First-principles data

At the LDA level, trinickel aluminide (Ni<sub>3</sub>Al) (space group #225) shows a V/N of 11 Å3/atom. At the r2SCAN+rVV10 level, HgNpSnBr<sub>6</sub> (space group #149) shows an occupied Sn 5s band center relative to the valence band maximum of -5.69 eV, a Sn 5p orbital occupancy per atom of 1.4, a Br 4p orbital occupancy per atom of 5.3 and an occupied Br 4p band center relative to the valence band maximum of -3.14 eV. According to PET-OMat-S (machine-learned potential), MgZr<sub>3</sub>Pt<sub>2</sub>PdAl<sub>2</sub> (space group #38) has a lowest zone-center optical phonon frequency (negative if imaginary) of 94.60 cm^-1. At the r2SCAN+rVV10 level, K<sub>2</sub>Ag<sub>2</sub>Te<sub>3</sub> (space group #63) shows a Drude plasma frequency of 0.64 eV, a √⟨v_F²⟩ of 2.49 ×10⁵ m/s, a λ × ρ<sub>0</sub> of 322 ×10⁻¹⁶ Ω m², an ω<sub>p</sub>,min of 0.25 eV, a maximum plasma energy ħω_p of 0.95 eV and a resistivity–mean free path product along the best axis of 158 ×10⁻¹⁶ Ω m². According to r2SCAN+rVV10, C<sub>6</sub>H<sub>13</sub>O<sub>3</sub>PSe (space group #9) has an E<sub>f</sub> of -0.4 eV per atom. At the LDA level, Mg4Bi2O (space group I4/mmm) (remark: without LO-TO splitting) shows a top zone-centre optical mode of 354 cm^-1. At the r2SCAN+rVV10 level, Sn<sub>4</sub>SbSe<sub>7</sub> (space group #8) shows a density of states at the Fermi level of 0.29 per eV per atom. According to r2SCAN with HSE06 band edges, a native Ti interstitial in hafnium titanate (HfTiO<sub>4</sub>) (space group #88) (remark: further charges may be stable) has a no. of unpaired electrons for defect charge +4 of 0.00, a no. of unpaired electrons for defect charge +3 of 1, a no. of unpaired electrons for defect charge +2 of 2 and a no. of unpaired electrons for defect charge +1 of 1. At the r2SCAN level, Sr<sub>2</sub>CaSi<sub>2</sub>O<sub>7</sub> (space group #113) shows a ρ of 3.50 g/cm³, a ΔE vs. competing phases of 40 meV/atom and a cohesive energy per atom of 6.16 eV per atom. At the r2SCAN level, Ag<sub>7</sub>Se<sub>3</sub>F (space group #8) shows a PDOS(E<sub>F</sub>) of silver 4d orbitals per eV per atom of Ag of 0.047, a PDOS(E<sub>F</sub>) of selenium 4p orbitals per eV per atom of Se of 0.29 and a PDOS(E<sub>F</sub>) of fluorine 2p orbitals per eV per atom of F of 0.017. At the r2SCAN level, SrMgAg<sub>2</sub>Zn<sub>2</sub> (space group #164) shows a hyperbolic window width of 0.20 eV and an absorptive part ε<sub>2</sub> of the interband dielectric function averaged from 800 to 2500 nm of 21. At the r2SCAN level, a film of HfGe<sub>2</sub> on SiGe(110) shows an interfacial energy σ of 1.08 J m-2. At the HSE06 level, CoV (space group #221) shows a net spin moment of 1.0 μB/atom. At the r2SCAN level, BaMg<sub>3</sub>Au<sub>2</sub> (space group #191) shows a ħω_p (intraband, unscreened) of 3.96 eV, a lowest bare plasma energy over all polarisations of 3.01 eV, a first (lowest) plasmon energy of 8.81 eV, a −Re(ε)/Im(ε) at a wavelength of 633 nm of 1.5, a solar absorptivity of the opaque material of 26 % and a T<sub>lum</sub> (film thickness 10 nm) of 35 %. At the r2SCAN+U level, Ca<sub>2</sub>FeTaO<sub>6</sub> (space group #14) (T = 600 K) shows a cubic-to-harmonic force ratio in percent at classical thermal displacements of 21, a 4ph percentage of the scattering rate of heat-carrying modes of 12 and a percentage of lattice thermal conductivity from wave-like tunnelling of 29. At the r2SCAN+rVV10 level, Rb<sub>2</sub>KAsBr<sub>6</sub> (space group #225) shows a density-of-states mass of conduction electrons of 1.4 mₑ, a 300 K effective density of conduction-band states N<sub>C</sub> of 4e+19 cm^-3, a CB1–CB2 separation of 0.54 eV, a hole mass of 2.9 mₑ, a valence band DOS mass of 8.4 mₑ and a valence band effective density of states N<sub>v</sub> at 300 K of 6.1e+20 cm^-3.